Computed values

At the r²SCAN level, AlAu₃La in P6₃/mmc shows a R(450 nm) of 53 %, a R(550 nm) of 58 %, a R(633 nm) of 61 % and a R(650 nm) of 62 %.

According to r²SCAN, Pt₄BaSi₄ in I4/m has a R(450 nm) of 49 %, a R(550 nm) of 42 %, a R(633 nm) of 40 % and a R(650 nm) of 39 %.